triclinic Sc2InGaAl4O12 in P1, triclinic was studied in MACE-MPA-0 (machine-learned potential), where its unit cell volume equals 228.4 Å³, its number of atoms in the cell equals 20 and its volume per atom equals 11.42 Å³.